First-principles data

## Ce₂BeS₄ [No. 11]
r2SCAN results
E_above_hull: 55 meV/atom
cohesion energy: 5.39 eV per atom
mass density: 4.59 g cm⁻³

## Sr₂ScS₃ [No. 164]
r2SCAN results
shortest Sc–S bond length: 2.71 Å
shortest Sr–S bond length: 2.94 Å

## Cu₃PdCl₈ [No. 12]
r2SCAN+rVV10 results
hole effective mass at 18° from the a* axis: 2.1 m_0
hole mass along the b-axis: 8.3 m_0
hole effective mass at 18° from the c axis: 10 m_0

## SrCuZn₂ [No. 160]
r2SCAN results
single-crystal elastic constant C11: 124 GPa
single-crystal elastic constant C12: 45.0 GPa
single-crystal elastic constant C13: 16.3 GPa
single-crystal elastic constant C33: 84.0 GPa
single-crystal elastic constant C44: 9.6 GPa
single-crystal elastic constant C14: 2.4 GPa

## Zr₄NbIn₃ [No. 140]
r2SCAN results
Zr 4d PDOS at E_F (states/eV/Zr atom): 0.72
Nb 4d PDOS at E_F (states/eV/Nb atom): 0.76
In 5s PDOS at E_F (states/eV/In atom): 0.011
In 5p PDOS at E_F (states/eV/In atom): 0.21

## Sc₂V₄O₉ [No. 13]
r2SCAN+U results
single-crystal elastic constant C11: 341 GPa
single-crystal elastic constant C12: 162 GPa
single-crystal elastic constant C13: 146 GPa
single-crystal elastic constant C22: 328 GPa
single-crystal elastic constant C23: 140 GPa
single-crystal elastic constant C33: 306 GPa

## amorphous 80ZrO₂–14.7HfO₂–5.3Ta₂O₅ (mol%)
r2SCAN with HSE06's shift results
remark: a learned potential made the glass
computed Tauc gap: 5.00 eV
n at 633 nm: 2.178

## RbGdO₂ [No. 166]
r2SCAN results
m_e* in the ab plane: 0.63 m_0
electron m* (∥ c): 0.69 m_0

## RbEuI₃ [No. 63], T = 300 K
r2SCAN+rVV10 results
median v_g (heat carriers, highest-κ direction): 1.1 km/s
median lifetime of the phonons responsible for heat conduction along the easiest heat-flow direction: 1.7 ps

## TiNb₄Tc₅ [No. 123]
r2SCAN results
titanium 3d occupation number per atom: 2.8
occupied Ti 3d band center relative to the Fermi level: -1.90 eV
niobium 4d occupation number per atom: 4.1
occupied Nb 4d band center relative to the Fermi level: -2.82 eV
technetium 4d occupation number per atom: 6.2
occupied Tc 4d band center relative to the Fermi level: -2.45 eV

## LaNiRhGa₂ [No. 129]
r2SCAN results
magnitude of e²qQ/h at the Ni site: 8.07 MHz
highest pure quadrupole resonance frequency of nickel: 4.03 MHz
V_zz(Rh): 10.0 ×10²¹ V/m²
Rh-site field-gradient asymmetry parameter: 0.00

## K₄IBr₂Cl [No. 74]
r2SCAN+rVV10 results
average volume of potassium atoms by Bader partitioning: 22.2 Å^3
average volume of iodine atoms by Bader partitioning: 57.7 Å^3
average volume of bromine atoms by Bader partitioning: 48.5 Å^3
average volume of chlorine atoms by Bader partitioning: 43.2 Å^3

## C₆H₂Br₂N₂O [No. 19], at 1 GPa
r2SCAN+D3(BJ)-ATM results
computed minimum vertical band gap: 2.056 eV

## Na₃RhF₆ [No. 14]
r2SCAN results
average volume per atom: 12.5 Å³/atom

## TlCuTiF₆ [No. 163]
r2SCAN results
E_f: -2.73 eV per atom

## TaNb₆Ir [No. 65]
r2SCAN results
shortest Nb–Ir bond length: 2.81 Å
Nb–Nb nearest-neighbor distance: 2.82 Å
shortest Ta–Nb bond length: 2.82 Å

## MnNi₃Cu₄ [No. 12]
r2SCAN results
Mn 3d PDOS at E_F (states/eV/Mn atom): 0.31
Ni 3d PDOS at E_F (states/eV/Ni atom): 0.80
Cu 3d PDOS at E_F (states/eV/Cu atom): 0.14

## K₅CuSb₂ [No. 166], n-type conduction
r2SCAN+SOC results
Seebeck coefficient α for a doping density of 1e+18/cm³ at 900 K: -583 μV/K
Seebeck coefficient α for a doping density of 1e+19/cm³ at 900 K: -392 μV/K
Seebeck coefficient α for a doping density of 1e+20/cm³ at 900 K: -236 μV/K
Seebeck coefficient α for a doping density of 1e+21/cm³ at 900 K: -103 μV/K

## K₂Pb₂TeSe₂ [No. 12]
r2SCAN+rVV10 results
E_above_hull: 127 meV/atom
cohesion energy: 3.08 eV per atom
mass density: 4.91 g cm⁻³
spin-orbit-corrected formation energy per atom: -0.755 eV per atom

## K₂SeCl₂F₄ [No. 139]
r2SCAN results
effective mass of electrons: 0.98 m_0

## Cs₃Sn₂Br₃Cl₄ [No. 71]
HSE06 results
computed E_gap: 1.39 eV

## Zr₄AlGe₇ [No. 119]
r2SCAN results
V_zz(Al): -1.79 ×10²¹ V/m²
Al-site field-gradient asymmetry parameter: 0.00
magnitude of e²qQ/h at the Al site: 6.36 MHz
highest pure quadrupole resonance frequency of aluminum: 1.91 MHz

## PtB [R-3m]
r2SCAN results
density of states at the Fermi level: 0.19 per eV per atom

## o-HfO₂ [No. 29], Sr–Zr complex (Sr_{Hf}–Zr_{Hf})
PBE0 results
remark: the host may rearrange around Sr_Hf–Zr_Hf(+1); the host may rearrange around Sr_Hf(+1)
binding energy for Sr_{Hf}¹⁺ + Zr_{Hf}⁰ -> (Sr_{Hf}-Zr_{Hf})¹⁺ (positive = bound): 0.02 eV